DFT results

At the DFT-PBE level, BiYSr2O6 in Fm-3m shows a ρ_calc of 6.01 g cm⁻³ and an E_coh per atom of 5.20 eV/atom. According to rev-vdW-DF2, a sheet of ordered Sn0.5Ge0.5Sb2Te4 in P2/m (thickness 1 layer) (remark: doubtful) has an energy of cleavage of 0.35 J/m2. At the DFT-PBE level, K3As7 in R3m shows a volume per atom of 36.0 A^3/atom. At the PBEsol on HSE06 bands + spin-orbit coupling level, rock salt MgSe in Fm-3m (uniaxial strain ∥ [110]: +1.5%) shows an electron mobility averaged over all directions at 300 K of 140.0 cm²/(V s), an electron mobility along the stress direction at 300 K of 160.6 cm²/(V s), a μ_n (⊥ stress, avg., 300 K) of 129.7 cm²/(V s), a directionally averaged hole mobility at 300 K of 34.35 cm²/(V s), a hole mobility along the stress direction at 300 K of 11.98 cm²/(V s) and an average hole mobility perpendicular to the stress at 300 K of 45.53 cm²/(V s). According to DFT-r2SCAN, Ti2Y2LiO5S2 in Immm (remark: the magnetic order is undecided) has a highest magnetic moment on any atom of 0.26 μB, a J_s of 0.05 T, an absolute DOS spin polarization at E_F of 36 % and an energy of the lowest non-ferromagnetic order relative to the ferromagnetic state of 0.0 meV per magnetic atom. At the DFT-PBEsol level, La5ThAl2 in Amm2 shows a resistivity of a square wire of width 8 nm at 300 K of 186.7 micro-ohm cm. According to DFT-HSE06, SrI2 in Pbca has a computed minimum direct energy gap of 4.87 eV. At the r2SCAN+rVV10 level, PtKCs in P6_3/mmc shows a computed minimum direct energy gap of 1.92 eV. At the DFT-r2SCAN level, UPtAs in P63/mmc shows a ρ_calc of 13.36 g cm⁻³, an E_coh per atom of 5.67 eV/atom and a N(E_F) of 0.527 per eV per atom. At the DFT-r2SCAN level, Ni3Sc2Ge in P6_3/mmc shows a ρ_calc of 6.68 g cm⁻³, an E_compound − E_competing phases of 9 meV/atom, an E_coh per atom of 4.98 eV/atom and a N(E_F) of 0.46 per eV per atom. According to r2SCAN+rVV10, BiBa4KP2 in C2/c (spin-paired calculation) has a formation energy of -1.12 eV/atom. According to DFT-PBEsol, GaAl2N3 in I-4m2 has a cell parameter a of 3.129 Å, a unit-cell parameter c of 13.22 Å, a ρ_calc of 4.251 g cm⁻³ and an average nearest-neighbor distance of 1.904 Å.